Simulation summary

Q: What does r2SCAN give for Hg₂PdMg₄ (space group R3̄m)?
A: The density is 7.075 g/cm³, the mean distance to the nearest neighbour is 2.810 Å, the lattice constant a is 4.660 Å, the lattice constant c is 22.64 Å and the mean distance from the Hg site to its 11 nearest neighbours is 2.970 Å.

Q: What does r2SCAN+rVV10 give for amorphous Y44Zr25Al22Hf9 oxide (remark: a learned potential made the glass)?
A: The density is 5.407 g/cm³, the Young's modulus is 135.193 GPa, the mean coordination of the cations is 6.158, the mean bond length is 2.167 Å and the formation energy is -3.672 eV/atom.